compound & space group & functional & result \\
\hline
In3ZnPt2Y3 & P-62m, no. 189 & r²SCAN & density of states at the Fermi level with spin-orbit coupling 0.36 per eV per atom \\
Ga2Zn2Pt2Sc & R-3m, no. 166 & r²SCAN & bulk modulus B 134 GPa \\
Be2Hg2CdTe5 & R3m, no. 160 & GGA-PBEsol & lowest zone-center optical phonon frequency (negative if imaginary) 16.24 1/cm \\
C12H17FN2O3 & P-1, no. 2 & r2SCAN+rVV10 & average C Bader charge 0.50 e; average H Bader charge 0.05 e; average O Bader charge -1.21 e; average N Bader charge -1.29 e; average F Bader charge -0.67 e \\